Computed values

According to r2SCAN + SOC, Cu2TiTe3 [No. 12] (remark: The undoped crystal's own electrons and holes change the coefficient by 10 μV/K or more up to 10²⁰ per cm³ at 300 K, up to 10²⁰ at 600 K and up to 10²⁰ at 900 K, and the second set's often at heavier doping and lower temperature too. Those values hang on the overlap, and on giving electrons and holes the same relaxation time. r2SCAN can close a real gap) has an undoped electrical conductivity over relaxation time along the best-conducting direction at 300 K of 5.9 ×10¹⁸ per Ω m s, an undoped electrical conductivity over relaxation time along the best-conducting direction at 600 K of 13 ×10¹⁸ per Ω m s, an undoped electrical conductivity over relaxation time along the best-conducting direction at 900 K of 20 ×10¹⁸ per Ω m s, a second-largest principal value of intrinsic σ/τ at 300 K of 1.2 ×10¹⁸ per Ω m s, a second-largest principal value of intrinsic σ/τ at 600 K of 3.8 ×10¹⁸ per Ω m s and a second-largest principal value of intrinsic σ/τ at 900 K of 6.9 ×10¹⁸ per Ω m s.

At the r2SCAN + SOC level, CuAlTe2 [No. 122] shows a 900 K conductivity-to-relaxation-time ratio (undoped) of 0.00063 ×10¹⁸ per Ω m s.

At the HSE06 + SOC level, In3GaN4 [No. 8] shows a 600 K conductivity-to-relaxation-time ratio (undoped) of 0.00026 ×10¹⁸ per Ω m s and a 900 K conductivity-to-relaxation-time ratio (undoped) of 0.014 ×10¹⁸ per Ω m s.

At the HSE06 + SOC level, BaAu2SiSe3S [No. 1] shows an undoped electrical conductivity over relaxation time along the best-conducting direction at 900 K of 0.00072 ×10¹⁸ per Ω m s, a second-largest principal value of intrinsic σ/τ at 900 K of 0.00051 ×10¹⁸ per Ω m s and a σ3/τ (undoped, 900 K) of 0.00049 ×10¹⁸ per Ω m s.